{"compound": "nickel molybdenum oxide (NiMoO3)", "space_group": "P-1, #2", "method": "r2SCAN+U", "unit-cell volume (Z = 2) [Å³]": 107.7, "volume per atom [Å³]": 10.77}